DFT results

Within r²SCAN, Hf$_4$Zr$_3$In [Immm] is found to have a zz component of the In electric-field-gradient tensor in its principal axis system of 4.83 ×10²¹ V/m², an EFG asymmetry (In) of 0.30, an In quadrupolar coupling constant C$_Q$ (absolute value) of 90.1 MHz and a highest nuclear quadrupole resonance frequency of indium of 14.9 MHz.